{"formula": "C₁₈H₁₃Cl₂NO₃", "sg": "P1̄, No. 2", "xc": "r2SCAN+rVV10", "valence-band separation Ev1 − Ev2 [eV]": 0.03}